Computed values

compound & space group & case & method & isotropic surface stress f (tensile positive) [N/m] \\
\hline
tetragonal Cu$_4$Ge(110) slab & I4/m, No. 87 & a half-occupied layer of Ge termination above Cu & r²SCAN & 1.5 \\
monoclinic Y$_2$PtSn(100) slab & P2$_1$/m, No. 11 & Y termination above Y and PtSn & r²SCAN & 1.1 \\
Pd2Se & C2/c & (010) surface, ending in Se over 2 Pd & r²SCAN & 3.1 \\
tetragonal Ba$_2$LaB$_{18}$(113) slab & P4/mmm, No. 123 & 9 B termination above Ba$_2$La & r²SCAN & 0.5 \\
Ca4RuO6 & R-3c & (11-20) surface, ending in Ca2O2 over Ca & r²SCAN & -0.5 \\
V6O13 & C2/m & (20-1) surface, ending in half a plane of O over V & r²SCAN & 1.5 \\
MgCdZn2O4 & I-42m & (001) surface, ending in half a plane of Zn over 2 O & r²SCAN & -1.3 \\
D019 MoCo$_3$(10$\bar{1}$1) slab & - & MoCo termination above 2 Co & r²SCAN & 1.6 \\
TiTa5C4 & C2/m & (100) surface, ending in Ta2C over TiTaC2 & r²SCAN & 2.7 \\
B2 IrGa(111) slab & - & a half-occupied layer of Ir termination above Ga & r²SCAN & 3.6 \\
9M-barium iridium trioxide(100) slab & - & Ba termination above O & r²SCAN & 0.1 \\
orthorhombic BaPtAs$_2$(010) slab & Cmcm, No. 63 & As termination above Ba & r²SCAN & 0.7 \\
trigonal Ba$_3$TeS$_2$(10$\bar{1}$1) slab & P$\bar{3}$m1, No. 164 & a half-occupied layer of Ba termination above S, Ba and Te & r2SCAN+rVV10 & 0.1 \\
orthorhombic BaSrSn(100) slab & Pnma, No. 62 & Ba termination above Sr & r²SCAN & 0.8 \\
PtHg4 & Im-3m & (100) surface, ending in half a plane of Pt over 4 Hg & r²SCAN & 0.0 \\
orthorhombic Rb$_2$SnAs$_2$(010) slab & Ibam, No. 72 & Rb termination above As & r2SCAN+rVV10 & 0.3 \\